First-principles data

With r²SCAN, we obtain for In₂CoLa₆ in Amm2 a volumetric mass density of 6.57 g/cm3, a decomposition energy ΔE_d (compound minus competing phases) of 69 meV per atom and a total DOS at the Fermi energy of 0.82 per eV per atom. Calculations on YGeSe in P4/nmm with r²SCAN (remark: metallic, and in good metals electrons carry most of the heat) yield a bulk/shear modulus ratio of 1.62, a longitudinal wave velocity of 4.89 km/s, a sound velocity v_T (shear mode) of 2.84 km/s, an average elastic wave velocity v_m of 3.15 km/s, a Debye temp. of 332 K and a minimum lattice thermal conductivity κ_min of 0.74 W m⁻¹ K⁻¹. With r²SCAN, we obtain for HoHSe in P-6m2 an energy separation between the two highest valence bands of 1.02 eV. Calculations on VSrF₇ in P2₁/m with r²SCAN yield a K_0 of 57 GPa. Calculations on FeBa₄ in Pm-3m with MS-B86bl yield a mean density of states in a window of roughly ±0.2 eV centred on E_F of 0.832 states/eV per atom, a spin polarization around the Fermi energy of -4.44 % and a highest spin magnetic moment among all atomic sites of 2.693 μB. With r²SCAN+rVV10 shifted to the HSE06 gap, we obtain for C₁₃H₁₃N₃O₄ in Pc a refractive index for 589 nm light polarised parallel to the b-axis of 1.64, a n (λ = 589 nm, E at 12° to a) of 1.96 and a refractive index n for 589 nm light polarised at 37° to the c axis of 2.01. With HSE06, we obtain for AlCuP₂Se₆ in P312 a calculated bandgap of 1.73 eV. Calculations on Pd3PtGe2 in C2/c with r²SCAN yield a formation energy of -0.48 eV per atom. With r²SCAN, we obtain for CsBa(CO3)F in P-6m2 a conduction-band effective mass of 0.56 mₑ. Calculations on the ScLuLa₂O₆ (11-20) surface in P-6m2 (3.8 Å thin film) with PBEsol yield a surface ionization potential of 5.03 eV. Calculations on ordered Al₀.₅In₀.₅P₀.₇₅Sb₀.₂₅ in Pmm2 with HSE06 yield a volumetric mass density of 4.149 g/cm3, a mean NN distance of 2.473 Å, a cell length a of 4.144 Å, a b-axis lattice constant of 8.238 Å, a lattice parameter c of 5.841 Å and an average nearest-neighbor distance around In (CN = 4) of 2.604 Å. With r²SCAN, we obtain for Zn₂Pt₄Ni₃ in C2/m a magnetic polarization J of 0.26 T and a spin polarization ratio at the Fermi level of -41 %. Calculations on IrY₈ in P-62m with r²SCAN yield a plasma frequency ω_p of 1.66 eV, a square root of the mean-square Fermi velocity of 1.95 ×10⁵ m/s, a ρ_0 × λ of 39.0 ×10⁻¹⁶ Ω m², a minimum plasma energy ħω_p of 1.01 eV, a max. plasma freq. of 2.49 eV and an electrical resistivity times electron mean free path (ρ·λ) for transport along the best axis of 18.3 ×10⁻¹⁶ Ω m². With r²SCAN+rVV10, we obtain for the (130) surface of SbC2N2F5 in Cmcm an E_surf of 0.17 J/m^2. With GAM, we obtain for Cu₄SrSb₄ in I4/m (in the SrAu₄Sb₄ lattice) a mean density of states in a window of roughly ±0.2 eV centred on E_F of 0.418 states/eV per atom. With r²SCAN+U, we obtain for Hf₃Cu₄O₈ in R-3m a volume per atom of 14.0 Å^3/atom.